NaGa2 (Imma) by PBEsol with the coupling to phonons → electronic heat capacity coefficient γel 5.31 mJ/(mol K²)
La5AcIn2 (I4/mmm) by PBEsol with the coupling to phonons → electronic heat capacity coefficient γel 75.98 mJ/(mol K²)
antifluorite Rh2P by PBEsol with the coupling to phonons → electronic heat capacity coefficient γel 2.56 mJ/(mol K²)
AgTaS2 (P-6m2) by PBEsol with the coupling to phonons → electronic heat capacity coefficient γel 2.64 mJ/(mol K²)
rock salt ScAs (Fm-3m) by PBEsol with the coupling to phonons → electronic heat capacity coefficient γel 0.73 mJ/(mol K²)
BaIrIn2 (Cmcm) by PBEsol with the coupling to phonons → electronic heat capacity coefficient γel 5.93 mJ/(mol K²)
KZn2Sb2 (I4/mmm) by PBEsol with the coupling to phonons → electronic heat capacity coefficient γel 3.47 mJ/(mol K²)
V4AlGeC2 (P-6m2) by PBEsol with the coupling to phonons → electronic heat capacity coefficient γel 9.79 mJ/(mol K²)
Li2RhAs (F-43m) by PBEsol with the coupling to phonons → electronic heat capacity coefficient γel 9.91 mJ/(mol K²)
Ir2P (Fm-3m) by PBEsol with the coupling to phonons → electronic heat capacity coefficient γel 2.29 mJ/(mol K²)
AuBi (P63/mmc) by PBEsol with the coupling to phonons → electronic heat capacity coefficient γel 3.14 mJ/(mol K²)
Mg2Ir3Ge (P-3m1) by PBEsol with the coupling to phonons → electronic heat capacity coefficient γel 3.16 mJ/(mol K²)
Zr4CuSi (I422) by PBEsol with the coupling to phonons → electronic heat capacity coefficient γel 21.64 mJ/(mol K²)
Li3IrAl2 (P-3m1) by PBEsol with the coupling to phonons → electronic heat capacity coefficient γel 9.89 mJ/(mol K²)
Li2HgPb (Fm-3m) by PBEsol with the coupling to phonons → electronic heat capacity coefficient γel 5.54 mJ/(mol K²)
Ba2CuSi2P (P3m1) by PBEsol with the coupling to phonons → electronic heat capacity coefficient γel 6.81 mJ/(mol K²)
Ti6AuBi (Pm-3) by PBEsol with the coupling to phonons → electronic heat capacity coefficient γel 19.54 mJ/(mol K²)
Mo3Re (Fm-3m) by PBEsol with the coupling to phonons → electronic heat capacity coefficient γel 17.29 mJ/(mol K²)
rhodplumsite (Rh3Pb2S2) by PBEsol with the coupling to phonons → electronic heat capacity coefficient γel 11.61 mJ/(mol K²)
NaCdPb (P4/nmm) by PBEsol with the coupling to phonons → electronic heat capacity coefficient γel 3.19 mJ/(mol K²)
LiSn2P2 (R-3m) by PBEsol with the coupling to phonons → electronic heat capacity coefficient γel 5.59 mJ/(mol K²)
ScZn2 (P63/mmc) by PBEsol with the coupling to phonons → electronic heat capacity coefficient γel 10.67 mJ/(mol K²)
Zr2MoAu (P4/mmm) by PBEsol with the coupling to phonons → electronic heat capacity coefficient γel 11.68 mJ/(mol K²)
LaRh3Be2 (P6/mmm) by PBEsol with the coupling to phonons → electronic heat capacity coefficient γel 10.80 mJ/(mol K²)
Zr3Nb4Zn (P4/mmm) by PBEsol with the coupling to phonons → electronic heat capacity coefficient γel 38.66 mJ/(mol K²)
half-Heusler MgNiSb (F-43m) by PBEsol with the coupling to phonons → electronic heat capacity coefficient γel 4.22 mJ/(mol K²)
SrCd3Ge (I4mm) by PBEsol with the coupling to phonons → electronic heat capacity coefficient γel 3.98 mJ/(mol K²)
YCoBN (P4/nmm) by PBEsol with the coupling to phonons → electronic heat capacity coefficient γel 2.70 mJ/(mol K²)
Cu3AsSe4 (I-42m) by PBEsol with the coupling to phonons → electronic heat capacity coefficient γel 7.23 mJ/(mol K²)
BaPd5 (P6/mmm) by PBEsol with the coupling to phonons → electronic heat capacity coefficient γel 17.57 mJ/(mol K²)
NaAgIn4Bi (P4/mmm) by PBEsol with the coupling to phonons → electronic heat capacity coefficient γel 13.71 mJ/(mol K²)
RaAg2 (I4_1/amd) by PBEsol with the coupling to phonons → electronic heat capacity coefficient γel 4.28 mJ/(mol K²)